DFT results

Mg2TaN3 in Cmc21
functional: r2SCAN
lowest ω_opt(Γ) (< 0 if imaginary): 135.4 1/cm
average linear thermal expansion coefficient at 300 K: 4.501 10⁻⁶/K
Grüneisen parameter at 300 K: 0.773
isobaric heat capacity at 300 K: 107.16 J/(mol K)
absolute entropy at 298.15 K: 97.08 J/(mol K)